Calculated properties

Formula  Symmetry  Functional  Result
triclinic Ce3(BO3)S3  P-1, No. 2  DFT (r2SCAN)  electron mass (at 5° from the normal to the ac plane) 0.64 m_e; electron mass (at 5° from a) 0.98 m_e; electron mass (normal to the ab plane) 32 m_e
rhombohedral Ag3TeS3Cl  R3m, No. 160  r2SCAN+rVV10  electron mass (in the ab plane) 0.34 m_e; electron mass (along c) 0.56 m_e
monoclinic LiTeO2Br  P21/m, No. 11  r2SCAN+rVV10  electron mass (along b) 0.41 m_e; electron mass (at 4° from [10−1]) 3.3 m_e; electron mass (at 13° from [101]) 7.4 m_e
trigonal PrHIBr  P-3m1, No. 164  r2SCAN+rVV10  electron mass (in the ab plane) 1.7 m_e; electron mass (along c) 1.0 m_e
Cd2TeSe  R3m  r2SCAN+rVV10  electron mass (in the ab plane) 0.10 m_e; electron mass (along c) 0.10 m_e
tetragonal Ga2SiTe  I-42d, No. 122  r2SCAN+rVV10  electron mass (in the ab plane) 0.29 m_e; electron mass (along c) 0.84 m_e
In2TiF6  P-3m1  r2SCAN+U  electron mass (in the ab plane) 13 m_e; electron mass (along c) 25 m_e
trigonal Li3MoCl6  P-31c, No. 163  r2SCAN+U  electron mass (in the ab plane) 9.4 m_e; electron mass (along c) 3.2 m_e
orthorhombic RaLaEuZnO5  Fmmm, No. 69  DFT (r2SCAN)  electron mass (along b) 7.8 m_e; electron mass (along a) 29 m_e; electron mass (along c) 37 m_e
triclinic CsWH2F8  P-1, No. 2  r2SCAN+U  electron mass (at 15° from a) 16 m_e; electron mass (at 17° from the normal to the ac plane) 38 m_e
triclinic Mn3V2Si3O12  P-1, No. 2  r2SCAN+U  electron mass (at 5° from [110]) 7.5 m_e; electron mass (at 6° from [101]) 30 m_e; electron mass (at 3° from [011]) 34 m_e
orthorhombic RaYCuSe3  Cmcm, No. 63  r2SCAN+rVV10  electron mass (along a) 0.34 m_e; electron mass (along b) 0.71 m_e; electron mass (along c) 0.87 m_e